{"formula": "TaGaBaO₅", "sg": "C2/c", "case": "negative charge carriers (e⁻)", "xc": "r2SCAN + spin-orbit coupling", "highest power factor over relaxation time (300 K) [×10¹⁰ W/(m K² s)]": 6.4, "highest power factor over relaxation time (600 K) [×10¹⁰ W/(m K² s)]": 17, "highest power factor over relaxation time (900 K) [×10¹⁰ W/(m K² s)]": 28}
{"formula": "Mn5Cr4O12", "sg": "P-1", "xc": "r2SCAN+U", "gap slope with pressure [meV/GPa]": 2.0, "calculated gap slope with log volume [eV]": -0.35, "log moment slope with log volume": 0.22, "hydrostatic bulk modulus [GPa]": 178}
{"formula": "SnMnO₄", "sg": "I4₁md", "xc": "r2SCAN+U", "energy above hull [meV/atom]": 65, "density [g/cm³]": 6.15, "formation energy with spin-orbit coupling [eV/atom]": -1.839}
{"formula": "NbAg₃Te₂Se₂", "sg": "Cmm2", "xc": "r2SCAN+rVV10 shifted to the HSE06 gap", "calculated onset above band gap [eV]": 0.55, "onset of direct absorption at 10 per μm [eV]": 2.54, "direct absorption at 589 nm [per μm]": 0.00, "efficiency of an ideal solar cell 0.5 μm thick by direct absorption [%]": 12.5}
{"formula": "NbHf₂ScN₄", "sg": "P2/m", "xc": "DFT (r2SCAN)", "colour CIELAB (L*)": 90, "colour CIELAB (a*)": -3, "colour CIELAB (b*)": 16, "colour CIELAB (C*)": 16}
{"formula": "ZnAuBa₂", "sg": "P4/mmm", "xc": "DFT (r2SCAN)", "nearest neighbours (Ba–Au) [Å]": 3.46, "nearest neighbours (Ba–Zn) [Å]": 3.52}
{"formula": "strontium pyroniobate (Sr₂Nb₂O₇)", "sg": "C2/m", "xc": "DFT (r2SCAN)", "electron density of states mass [m_e]": 9.3, "effective density of conduction states at 300 K [per cm³]": 7.2e+20, "distance to the next conduction band [eV]": 0.12, "hole mass [m_e]": 2.6, "hole density of states mass [m_e]": 2.6, "effective density of valence states at 300 K [per cm³]": 1.1e+20}
{"formula": "Al₅InSr₅", "sg": "P6̄m2", "xc": "DFT (r2SCAN)", "reflectance (450 nm) [%]": 50, "reflectance (550 nm) [%]": 52, "reflectance (633 nm) [%]": 52, "reflectance (650 nm) [%]": 51}
{"formula": "SnSeS", "sg": "P2/m", "xc": "r2SCAN+D3(BJ)", "remark": "without LO-TO splitting", "highest zone-center phonon [cm⁻¹]": 316}
{"formula": "alpha-dinickel orthosilicate (100)", "case": "terminated by Ni over 2 O", "xc": "r2SCAN+U", "moment within spheres of topmost atoms (Ni) [μB]": 1.58}
{"formula": "GaInMgTe₄", "sg": "I4̄", "case": "negative charge carriers (e⁻)", "xc": "r2SCAN + spin-orbit coupling", "highest power factor over relaxation time (300 K) [×10¹⁰ W/(m K² s)]": 11, "highest power factor over relaxation time (600 K) [×10¹⁰ W/(m K² s)]": 37, "highest power factor over relaxation time (900 K) [×10¹⁰ W/(m K² s)]": 62}
{"formula": "RuCu₂KBr₈", "sg": "P1̄", "xc": "r2SCAN+rVV10", "electron effective mass [electron masses]": 2.30}
{"formula": "ScBiSe₃", "sg": "P2₁/m", "case": "at 300 kelvin", "xc": "r2SCAN+rVV10", "median speed (heat carriers along the worst direction) [km/s]": 1.0, "median lifetime (heat carriers along the worst direction) [ps]": 34}
{"formula": "Ag₂LiPt₅", "sg": "I4/mmm", "xc": "DFT (r2SCAN)", "lattice constant a [Å]": 3.911, "lattice constant c [Å]": 15.93, "density [g/cm³]": 16.33, "mean distance to the nearest neighbour [Å]": 2.709, "shortest distance from Ag to its first shell of neighbours [Å]": 2.766, "longest distance from Ag to its first shell of neighbours [Å]": 2.902}
{"formula": "Al₈Cu₂Co", "sg": "C2/m", "xc": "DFT (r2SCAN)", "states at the Fermi level [per eV per atom]": 0.24}
{"formula": "NiMgF₅", "sg": "P2₁/c", "case": "at 300 kelvin", "xc": "r2SCAN+U", "lattice thermal conductivity (a) [W/(m K)]": 3.4, "lattice thermal conductivity (b) [W/(m K)]": 4.1, "lattice thermal conductivity (c) [W/(m K)]": 2.8}